Computed values

According to r2SCAN, intrinsic part, bands filled at 300 K, Ta₄WSb₃As (space group Cm) has a spin Hall conductivity in r2SCAN with the spin along its own flow of 297 ħ/e S/cm and a spin Hall conductivity in r2SCAN of -607 ħ/e S/cm. At the r2SCAN, intrinsic part, bands filled at 300 K level, Y₄Pd₃Ga (space group Pmm2) shows a spin Hall conductivity in r2SCAN with the spin along its own flow of 73 ħ/e S/cm and a spin Hall conductivity in r2SCAN of 18 ħ/e S/cm.